Calculated properties

According to LAK, CsBiGeS$_{4}$ (P2$_{1}$/c) has a unit cell volume (28 atoms) of 867.4 Å³ and a volume per atom of 30.98 Å³.

According to DFT (PBE), HfZrO3Se (Pmm2) (remark: doubtful: it relaxed to a cell whose proportions differ from the given one's by over 8%) has a unit cell volume (6 atoms) of 107.4 Å³.